Calculated properties

- intermetallic Ba2ScPt4Ga3 (P-4m2): r2SCAN meta-GGA N(EF) 0.58 per eV per atom
- ScNbZn17 (R3m): r2SCAN meta-GGA N(EF) 0.26 per eV per atom
- cesium sodium silver fluoride Cs3Na2AgF9 (P-3m1): r2SCAN meta-GGA N(EF) 0.59 per eV per atom
- InZr4C2P (P-6m2): r2SCAN meta-GGA N(EF) 0.38 per eV per atom
- intermetallic TiIr3Ga2 (P4/mmm): r2SCAN meta-GGA N(EF) 0.30 per eV per atom
- intermetallic V3MoFe2 (Cmmm): r2SCAN meta-GGA N(EF) 0.70 per eV per atom
- Ru-1212 (Ru-1212) (P4/mbm): r²SCAN+U N(EF) 0.056 per eV per atom
- Ti2CN (P4/mmm): r2SCAN meta-GGA N(EF) 0.31 per eV per atom
- intermetallic YAu4In3 (R-3m): r2SCAN meta-GGA N(EF) 0.40 per eV per atom
- HfPt5Al (P4/mmm): r2SCAN meta-GGA N(EF) 0.29 per eV per atom
- intermetallic Ru3Be17 (Im-3): r2SCAN meta-GGA N(EF) 0.14 per eV per atom
- intermetallic SrFe2Al3 (Cmcm): r2SCAN meta-GGA N(EF) 0.59 per eV per atom